DFT results

TaRuFeZn (space group F-43m) by DFT-HSE06 → theoretical bandgap energy 0.00 eV